- triclinic Zn2Hg2SeS3 [P1]: SevenNet-0 (machine-learned potential) formation energy per atom -0.4 eV/atom